orthorhombic perovskite RhTmO3
functional: r2SCAN, harmonic, at constant volume
harmonic heat capacity C_V at 298 K (r2SCAN): 95.5 J/(mol K)

A15 Ta3Sb
functional: PBEsol
lowest q = 0 optical phonon frequency ν_opt (minus sign if imaginary): 88.29 cm-1
linear CTE α_avg (300 K): 6.965 ppm/K
thermodynamic Grüneisen parameter γ_th at 300 K: 1.906
molar heat capacity at constant pressure and 300 K: 98.04 J/(mol K)
entropy at 298.15 K: 146.12 J/(mol K)